DFT results

Compound	Space group	Case	Functional	Calculated band gap [eV]
Br3F	Cmc21	-	DD-r²SCANH	3.9
C3H9N9O	P21	-	HSE06	4.9
ScZrCo4	No. 216	-	HSE06	0.0
La5TaNbO12	No. 5	-	PBEsol	0.0
Rb14Ba2O9	No. 147	-	r²SCAN+rVV10	1.6
ScRh3As2	No. 12	-	r²SCAN	0.0
GaAlAsSb	P3m1	-3.6% biaxial strain in the (0001) plane, other dimensions held	HSE06	0.8
MgB2C2	No. 59	-	r²SCAN	0.6